crystal & symmetry & case & theory & result \\
\hline
film of LaBi(100) on CdCl$_2$(0001) & - & - & r²SCAN+rVV10 & shortest interfacial contact distance 3.35 Å; dipole potential step across the interface -0.208 eV \\
Mg$_2$BrCl$_3$ & R$\bar{3}$m, rhombohedral & O incorporated on the Br sublattice & r²SCAN+rVV10 with HSE06 band edges & ZPL energy for electron capture by the 0 charge state 4.55 eV; relaxation energy E$_{rel}$ (electron capture, initial charge 0) 1.16 eV; average phonon energy for electron capture in charge state 0 41 meV; lower-bound estimate of the Huang–Rhys parameter S for electron trapping in charge state 0 28.1; classical electron capture barrier for charge state 0 2.49 eV; free-to-bound emission peak (radiative electron capture, initial q = 0) 3.40 eV \\